Ag2Pd2Sr3Ge4 (space group No. 71); r2SCAN; width of hyperbolic range 0.22 eV; mean interband ε2 from 800 to 2500 nm 21